Task: estimate the r2SCAN+rVV10 result for SnTe2 (I-42d).
Answer: barycentre of the filled part of the Te 5p band referenced to the valence band edge Ev -2.22 eV

Task: estimate the r2SCAN with spin–orbit coupling result for CB electrons in Ba2Pd(AsO4)2 (C2/m).
Answer: S (300 K, doping 1e+18 cm⁻³) -709 μV K⁻¹, S (300 K, doping 1e+19 cm⁻³) -510 μV K⁻¹, S (300 K, doping 1e+20 cm⁻³) -312 μV K⁻¹ and S (300 K, doping 1e+21 cm⁻³) -107 μV K⁻¹

Q: What does DFT-PBEsol give for SbTeSe (C2/m)?
A: The volume is 31.4 Å³ per atom.

Task: estimate the DFT (r2SCAN) result for Ca3HfPt4 (P4/mmm) (remark: metallic, and in good metals electrons carry most of the heat).
Answer: ratio of bulk to shear moduli (K/G) 2.77, longitudinal sound velocity 3.51 km s⁻¹, shear wave velocity 1.74 km s⁻¹, average speed of sound 1.95 km s⁻¹, Debye temperature θD 212 K and minimum lattice thermal conductivity κ_min 0.52 W m⁻¹ K⁻¹

Q: What does DFT (r2SCAN) give for Ca8Pt2In (C2/m)?
A: The modulus of elasticity in shear is 10.9 GPa, the modulus of elasticity is 29.3 GPa, the transverse contraction ratio is 0.35, the ρ is 4.04 g cm⁻³, the bulk modulus (K) is 32.8 GPa and the universal anisotropy is 8.8.

Task: estimate the DFT (r2SCAN) result for LaMg5Ru2 (P42/ncm).
Answer: maximum ρλ over the transport axes 36.7 ×10⁻¹⁶ Ω m²

Task: estimate the DFT (r2SCAN) result for HfZrB3 (Cmcm).
Answer: plasma frequency 4.10 eV, rms band velocity at the Fermi level 5.83 ×10⁵ m/s, product of electrical resistivity ρ and carrier mean free path λ 17.5 ×10⁻¹⁶ Ω m², lowest Drude plasma frequency 3.62 eV, Drude plasma energy (maximum over directions) 4.82 eV and electrical resistivity times electron mean free path (ρ·λ) for transport along the best axis 12.2 ×10⁻¹⁶ Ω m²

Q: What does the RPA on formation and cohesion (on r2SCAN's orbitals) give for tetragonal InTe (I4/mcm)?
A: The cohesive energy in the random-phase approximation is 2.73 eV/atom.

Q: What does SG4 give for Cd5STe4 (I-4) (remark: doubtful)?
A: The εs is 11.8.

Q: What does DFT (r2SCAN) give for WFe14Ge (Cmmm)?
A: The plasma frequency is 3.34 eV, the rms band velocity at the Fermi level is 2.93 ×10⁵ m/s, the product of electrical resistivity ρ and carrier mean free path λ is 15.1 ×10⁻¹⁶ Ω m², the lowest Drude plasma frequency is 2.52 eV, the Drude plasma energy (maximum over directions) is 3.74 eV and the electrical resistivity times electron mean free path (ρ·λ) for transport along the best axis is 12.1 ×10⁻¹⁶ Ω m².

Q: What does r2SCAN+rVV10 with HSE06 band edges give for substitutional sulfur (S_P) in fibrous red phosphorus (P) (site 2i at 0.29 0.37 0.33, in the growth that favours it most)?
A: The formation energy with the Fermi level at midgap is 0.81 eV.

Task: estimate the r2SCAN+U result for NbV2O6 (P1).
Answer: net magnetization 0.00 Bohr magnetons per atom